{"formula": "MoW2Se3Te3", "sg": "P3m1", "xc": "PBEsol+DMFT", "linear specific heat coefficient γ [mJ/(mol K²)]": 6.876}
{"formula": "MgTi2TaO6", "sg": "R3", "case": "+0.8% biaxial strain in the (0001) plane", "xc": "PBEsol+DMFT", "linear specific heat coefficient γ [mJ/(mol K²)]": 26.92}
{"formula": "TiSi2", "sg": "P21/m", "observed": "TiSi2 (face-centred orthorhombic, Fddd): Sommerfeld coefficient = 3.36 mJ/(mol K²) (single crystal, low-temperature heat capacity)", "xc": "PBEsol+DMFT", "linear specific heat coefficient γ [mJ/(mol K²)]": 1.797}
{"formula": "SnCo3Ge2", "sg": "P6/mmm", "xc": "PBEsol+DMFT", "linear specific heat coefficient γ [mJ/(mol K²)]": 6.270}
{"formula": "TiZrGe", "sg": "I4/mmm", "xc": "PBEsol+DMFT", "linear specific heat coefficient γ [mJ/(mol K²)]": 4.749}
{"formula": "NbAg5", "sg": "P4/mmm", "case": "lattice parameters set to ZrAg5 values", "xc": "PBEsol+DMFT", "linear specific heat coefficient γ [mJ/(mol K²)]": 8.934}
{"formula": "VNi6Ge6", "sg": "P6/mmm", "xc": "PBEsol+DMFT", "linear specific heat coefficient γ [mJ/(mol K²)]": 52.83}
{"formula": "SrCo2Ga2", "sg": "P4/nmm", "case": "(100) surface, 10.4 Å film", "xc": "PBEsol+DMFT", "linear specific heat coefficient γ [mJ/(mol K²)]": 23.735}
{"formula": "NiSb4Te7", "sg": "P-3m1", "case": "pressurized to 8 GPa", "xc": "PBEsol+DMFT", "linear specific heat coefficient γ [mJ/(mol K²)]": 16.91}
{"formula": "Hf5Rh", "sg": "C2/m", "xc": "PBEsol+DMFT", "linear specific heat coefficient γ [mJ/(mol K²)]": 15.258}
{"formula": "CoNiAgAl3", "sg": "I4/mmm", "case": "I4/mmm order with 100% unlike pairs", "xc": "PBEsol+DMFT", "linear specific heat coefficient γ [mJ/(mol K²)]": 9.792}
{"formula": "Sc5Co4Ge", "sg": "P4/mmm", "case": "lattice parameters set to Sc5Co4Sn values", "xc": "PBEsol+DMFT", "linear specific heat coefficient γ [mJ/(mol K²)]": 14.54}